Calculated properties

Calculations on MnPd2Zn (space group I4/mmm, #139) with r2SCAN yield an E_hull of 4 meV per atom, an E_coh of 3.79 eV atom⁻¹, a DOS at E_F of 0.15 per eV per atom, a bare Sommerfeld coefficient of 1.44 mJ/(mol K²) and a ρ_calc of 9.64 g/cm³.